Within PBE, tetragonal Fe-Co-Ni compound Fe2Co3Ni3 [P-4m2, No. 115] is found to have a volume of the conventional unit cell (Z = 1) of 88.54 Å³ and a volume per atom of 11.07 Å³.
tetragonal YScIn2N4 (yttrium scandium indium nitride) [P4/mmm, No. 123] was studied in PET-OMAD-S (machine-learned potential), where its cell volume V equals 101.9 Å³, its number of atoms in the cell equals 8 and its volume per atom equals 12.74 Å³.